Simulation summary

Calculations on VIr₃ (Pm3̄m, No. 221) (+1.5% uniaxial strain along [001]) with SevenNet-l3i5 (machine-learned potential) (remark: without LO-TO splitting) yield a highest optical phonon frequency at Γ of 170 cm⁻¹. Calculations on Ca₂MgSn₃Te₆ (C2/m, No. 12) with r2SCAN+rVV10 yield a phonon free energy at 50 K of 17 meV per atom, a phonon free energy at 100 K of 9 meV per atom, a phonon free energy at 200 K of -22 meV per atom, a phonon free energy at 298 K of -64 meV per atom, a phonon free energy at 600 K of -239 meV per atom and a phonon free energy at 1000 K of -530 meV per atom. Calculations on MnNb₃(PO₄)₆ (P1, No. 1) with r2SCAN+U yield an average volume of manganese atoms by Bader partitioning of 7.5 Å3, an average volume of niobium atoms by Bader partitioning of 8.8 Å3, an average volume of phosphorus atoms by Bader partitioning of 2.8 Å3 and an average volume of oxygen atoms by Bader partitioning of 16.3 Å3. Calculations on NbCuIn (I4mm, No. 107) with r²SCAN yield a B_0 of 140 GPa. Calculations on the (10-1) surface of TiNb2C3 (C2/m) with r²SCAN yield a γ_surf of 1.6 J/m2. With r²SCAN, we obtain for Ta7Co6 (R-3m) a phonon free energy at 50 K of 30 meV per atom, a phonon free energy at 100 K of 27 meV per atom, a phonon free energy at 200 K of 8 meV per atom, a phonon free energy at 298 K of -21 meV per atom, a phonon free energy at 600 K of -155 meV per atom and a phonon free energy at 1000 K of -392 meV per atom. Calculations on PuAm₄O₁₀ (I4/mmm, No. 139) with r²SCAN yield a DOS(E_F) (with SOC) of 0.76 per eV per atom. Calculations on YScNi₂Sb₂ (Pm, No. 6) with r²SCAN yield an elastic stiffness C46 of -0.2 GPa.